Crystal	Symmetry	Method	Remark	Result
Pt5PdZn4	P4/mmm	DFT-PBEsol	-	volume of the conventional unit cell 141.5 Å³; number of atoms in the cell 10
wurtzite BAs	-	r²SCAN+rVV10	-	volume of the conventional unit cell (4 atoms) 54.54 Å³
NaGeTe	P4/nmm, #129	DFT (r2SCAN)	-	volume of the conventional unit cell 156.8 Å³; number of formula units Z 2
Ba4Zn5Bi	C2/m	DFT (r2SCAN)	-	volume of the conventional unit cell (20 atoms) 625.5 Å³
GaSb	-	MACE-MPA-0 (machine-learned potential)	-	volume of the conventional unit cell 238.7 Å³; number of atoms in the cell 8
ScPtZnAl	F-43m	DFT (r2SCAN)	-	volume of the conventional unit cell (Z = 4) 254.4 Å³; volume per atom 15.90 Å³
TaW₂ZrS₈	Pmm2, #25	PBE+D3(BJ)	-	volume of the conventional unit cell 224.2 Å³; number of atoms in the cell 12
Na₄W₅S₂₀	P1, #1	DFT (r2SCAN)	-	volume of the conventional unit cell 714.3 Å³; number of formula units Z 1; volume per atom 24.63 Å³
CaO₂	Immm, #71	DFT (LDA)	-	volume of the conventional unit cell 72.21 Å³; number of atoms in the cell 6
TaNbN₂	P6̄m2, #187	DFT (r2SCAN)	-	volume of the conventional unit cell 42.52 Å³; number of formula units Z 1
Na6CSe	P-6m2	MACE-MPA-0 (machine-learned potential)	-	volume of the conventional unit cell (Z = 1) 186.7 Å³
GdYO₂Te	I4mm, #107	DFT (r2SCAN)	-	volume of the conventional unit cell (Z = 2) 195.0 Å³
LaFeO₃	Imma, #74	DFT-PBE	doubtful	volume of the conventional unit cell 240.1 Å³; number of atoms in the cell 20
NiSn	P6₃/mmc, #194	OFR2	-	volume of the conventional unit cell (Z = 2) 67.15 Å³
VWO₅	Pmn2₁, #31	DFT (r2SCAN)	-	volume of the conventional unit cell 180.5 Å³; number of formula units Z 2; volume per atom 12.89 Å³
Tb₂MgNi₉Zn₃B₃	R3̄m, #166	DFT (r2SCAN)	-	volume of the conventional unit cell (hexagonal axes, Z = 6) 1341 Å³
MgSc₂O₄	Imma, #74	r²SCAN+rVV10	-	volume of the conventional unit cell (28 atoms) 327.6 Å³; volume per atom 11.70 Å³
α-MgH₂	-	DFT (r2SCAN)	-	volume of the conventional unit cell (6 atoms) 60.24 Å³; volume per atom 10.04 Å³
fluorite-type MgF₂	-	r²SCAN+rVV10	-	volume of the conventional unit cell (12 atoms) 117.0 Å³
Ba2YbRuO6	Fm-3m	DFT (r2SCAN)	-	volume of the conventional unit cell (Z = 4) 570.4 Å³; volume per atom 14.26 Å³
ZnCoFe4O8	F-43m	r²SCAN+U	-	volume of the conventional unit cell 604.2 Å³; number of atoms in the cell 56
ZrNbGa₂Sb₂	P4mm, #99	PET-OMat-S (machine-learned potential)	-	volume of the conventional unit cell 124.3 Å³; number of atoms in the cell 6; volume per atom 20.72 Å³
TaN	P6̄2m, #189	OFR2	-	volume of the conventional unit cell (Z = 3) 68.05 Å³
Sc₅InGaN₇	R3m, #160	DFT (r2SCAN)	-	volume of the conventional unit cell (hexagonal axes, 42 atoms) 473.2 Å³
InGa2N3	Pmn21	PET-MAD-S 1.6+D3(BJ) (machine-learned potential)	-	volume of the conventional unit cell 150.5 Å³; number of atoms in the cell 12
W3RuS4	P-1	DFT (r2SCAN)	-	volume of the conventional unit cell 258.8 Å³; number of formula units Z 2
CrRuB8	P21/c	DFT (r2SCAN)	-	volume of the conventional unit cell (20 atoms) 156.2 Å³; volume per atom 7.810 Å³
tetragonal NaNbO₃	P4/mbm, #127	DFT-PBEsol	-	volume of the conventional unit cell 118.6 Å³; number of atoms in the cell 10; volume per atom 11.86 Å³
KPI3	P-1	r²SCAN+rVV10	-	volume of the conventional unit cell (Z = 2) 400.6 Å³
AuGeBi	P3m1, #156	DFT (r2SCAN)	-	volume of the conventional unit cell (3 atoms) 70.90 Å³
Fr₂Ag₂TiTe₄	C222, #21	DFT (r2SCAN)	-	volume of the conventional unit cell 674.8 Å³; number of atoms in the cell 18; volume per atom 37.49 Å³
Pb2MnF11	Ibam	DFT (r2SCAN)	-	volume of the conventional unit cell (56 atoms) 812.0 Å³